Computed values

With r2SCAN+rVV10, we obtain for ZrTe2(0001) [P-3m1] grown on Tl2BeF4(100) [Pnma] (remark: this method failed a lab check: work of separation) an interface separation energy of 0.207 J m-2.
With r2SCAN+rVV10, we obtain for F-43m BeS(110) on F-43m BAs(110) an interface separation work (W_sep) of 2.14 J m-2, a d_min across the interface of 1.97 Å and an interface dipole Δ of -0.95 eV.